DFT results

When La3AlTe6 in Cmc21 is calculated with r2SCAN+rVV10, the ρ is 5.61 g/cm3, the decomposition energy ΔEd (compound minus competing phases) is 30 meV/atom and the cohesive energy per atom is 4.66 eV/atom.

When ScFe4Al in F-43m is calculated with r2SCAN meta-GGA, the 450 nm reflectance is 49 %, the 550 nm reflectance is 54 %, the 633 nm reflectance is 56 % and the 650 nm reflectance is 57 %.

When a XeF3 (010)/orthorhombic barium titanate (100) junction is calculated with r2SCAN+rVV10, the work per unit area to separate the interface into two free surfaces is 0.93 J/m2, the minimum distance across the interface d_min is 1.87 angstrom and the interface dipole is 0.06 eV.

When a Ga-on-Te antisite (Ga_Te) in chalcopyrite copper gallium telluride (growth conditions most conducive to defect formation) is calculated with r2SCAN+rVV10 with HSE06 band edges, the formation energy for EF in the middle of the band gap is 2.02 eV.

We ran HSE06 hybrid DFT on LiYb2F7 in Cmm2 and found that its calculated energy gap is 6.6 eV.

When a vanadium ditelluride contact to single-layer gallium telluride is calculated with r2SCAN+rVV10 with HSE06 band edges (remark: this method failed a lab check: a barrier's change between two contacts, against spectra), the Schottky barrier to the conduction band is 1.21 eV and the Schottky barrier to the valence band is 0.908 eV.

We ran r2SCAN meta-GGA on P on the Si site complexed with a Si monovacancy (P_Si–V_Si) in zinc-blende silicon carbide (remark: P_Si–v_Si(+1) can rearrange into a lower defect; P_Si–v_Si can rearrange into a lower defect; v_Si can rearrange into a lower defect) and found that its complex binding energy (P_Si^{+} + V_Si^{0} ⇌ (P_Si-V_Si)^{+}, positive = bound) is 0.07 eV.

When Ba3SrN2FBr in Pm is calculated with GGA-PBEsol, the alloy formation enthalpy from the R-3m parent compounds Ba4N2FBr and Sr4N2FBr is 5.912 meV/atom.

We ran r2SCAN+rVV10 on amorphous Zr61Si29Y10 oxide (remark: a learned potential made the glass) and found that its electronic dielectric constant is 3.81 and its static dielectric constant is 15.6.

We ran MACE-MPA-0 (machine-learned potential) on ZrRhPdAu in Pmmm and found that its softest optical mode frequency at q = 0 (negative if unstable) is 114.2 cm⁻¹.

When NaLuCl4 in Pbcn is calculated with r2SCAN+rVV10, the ⟨q_Bader⟩(Na) is 0.89 e, the ⟨q_Bader⟩(Lu) is 2.13 e and the ⟨q_Bader⟩(Cl) is -0.76 e.

We ran r2SCAN meta-GGA on Sc6Cu5In in Cmmm and found that its ratio of absorption cross-section to particle volume for a small sphere suspended in water at wavelengths of 400 to 700 nm is 22 μm²/μm³ and its ratio of absorption cross-section to particle volume for a small sphere suspended in water at wavelengths of 700 to 1350 nm is 10 μm²/μm³.